We ran r2SCAN+U on monoclinic Na2CoO3 (C2/m) and found that its TN is 25 K, its MFA critical temperature Tc is 66 K, its Curie–Weiss temperature is -64 K, its magnon band width is 33 meV and its largest spin-wave velocity is 15 km/s.
We ran r2SCAN+U+rVV10 on tetragonal Rb3CoCl5 (I4/mcm) and found that its TN is 0.51 K, its MFA critical temperature Tc is 0.70 K, its Curie–Weiss temperature is -0.51 K, its magnon band width is 0.14 meV, its largest spin-wave velocity is 0.095 km/s and its slowest magnon speed is 0.05 km/s. Experimentally, Rb3CoCl5 (I4/mcm) has a Néel temperature of 1.14 K (tetragonal, specific heat).
When C14H10Cl4Fe2N8 (P21/c) is calculated with r2SCAN+rVV10, the TN is 7.6 K, the MFA critical temperature Tc is 21 K, the Curie–Weiss temperature is 17 K, the magnon band width is 5.1 meV, the largest spin-wave velocity is 0.41 km/s and the slowest magnon speed is 0.18 km/s.
We ran r²SCAN on monoclinic Ag3Mg2RuO6 (C2/m) and found that its TN is 21 K, its MFA critical temperature Tc is 37 K, its Curie–Weiss temperature is -59 K, its magnon band width is 7.8 meV, its largest spin-wave velocity is 6.4 km/s and its slowest magnon speed is 1.2 km/s.
When trigonal BaMgRu2O8 (P-3) is calculated with r²SCAN, the TN is 22 K, the MFA critical temperature Tc is 27 K, the Curie–Weiss temperature is -4.3 K, the magnon band width is 8.0 meV, the largest spin-wave velocity is 2.8 km/s and the slowest magnon speed is 2.0 km/s.
We ran r2SCAN+U on monoclinic Ag5Fe2F12 (C2/m) and found that its TN is 10 K, its MFA critical temperature Tc is 63 K and its Curie–Weiss temperature is -21 K.
We ran r2SCAN+U on triclinic CaCuP2O7 (P-1) and found that its TN is 12 K, its MFA critical temperature Tc is 24 K, its Curie–Weiss temperature is -23 K, its magnon band width is 12 meV, its largest spin-wave velocity is 9.4 km/s and its slowest magnon speed is 0.77 km/s.
When tetragonal Sr3FeSbO7 (I4mm) is calculated with r²SCAN, the TN is 341 K, the MFA critical temperature Tc is 769 K, the Curie–Weiss temperature is -705 K, the magnon band width is 86 meV, the largest spin-wave velocity is 37 km/s and the slowest magnon speed is 0.26 km/s.
When orthorhombic CrAsS3 (Pnma) is calculated with r2SCAN+rVV10, the TN is 92 K, the MFA critical temperature Tc is 215 K, the Curie–Weiss temperature is -69 K, the magnon band width is 47 meV, the largest spin-wave velocity is 11 km/s and the slowest magnon speed is 5.1 km/s.
We ran r2SCAN+rVV10 on monoclinic RbVP2S7 (C2) and found that its TN is 6.7 K, its MFA critical temperature Tc is 12 K, its Curie–Weiss temperature is -14 K, its magnon band width is 3.7 meV, its largest spin-wave velocity is 2.4 km/s and its slowest magnon speed is 0.80 km/s.
When cubic NbCoRhZn (F-43m) is calculated with r²SCAN, the TN is 438 K, the MFA critical temperature Tc is 599 K, the magnon band width is 417 meV and the largest spin-wave velocity is 100 km/s.
When tetragonal Zr3Fe2Pd (P4/mmm) is calculated with r²SCAN, the TN is 615 K, the MFA critical temperature Tc is 867 K and the Curie–Weiss temperature is 842 K.
When tetragonal CrF3 (P4/mbm) is calculated with r2SCAN+U, the TN is 103 K, the MFA critical temperature Tc is 149 K, the Curie–Weiss temperature is -150 K, the magnon band width is 26 meV, the largest spin-wave velocity is 11 km/s and the slowest magnon speed is 7.3 km/s. In experiments on CrF3 (R-3c), the Curie-Weiss temperature is -124 K. In experiments on CrF3 (VF3 type, R-3c), the Néel temperature is 69.8 K (canted antiferromagnet).
When monoclinic CrRh (C2/m) is calculated with r²SCAN, the TN is 875 K, the MFA critical temperature Tc is 1520 K, the Curie–Weiss temperature is -1860 K, the magnon band width is 411 meV and the largest spin-wave velocity is 120 km/s.
When tetragonal NiRhTaO6 (P4_2nm) is calculated with r²SCAN, the TN is 271 K, the MFA critical temperature Tc is 350 K, the magnon band width is 157 meV, the largest spin-wave velocity is 33 km/s and the slowest magnon speed is 24 km/s.
We ran r2SCAN+U on monoclinic MnSeO3 (P2_1/c) and found that its TN is 15 K, its MFA critical temperature Tc is 30 K and its Curie–Weiss temperature is -28 K. Experimentally, MnSeO3 (orthorhombic, distorted perovskite type, Pnma) has a Néel temperature of 51 K (also weak ferromagnetism below TN) and a Curie-Weiss temperature of -80 K.